At the r2SCAN level, AgCuZn$_2$ (P6$_3$/mmc) shows a volume of the unit cell of 119.3 Å³ and a number of atoms in the cell of 8.
At the PBEsol level, ZnS (P3m1) shows a unit-cell volume (20 atoms) of 384.3 Å³ and a volume per atom of 19.21 Å³.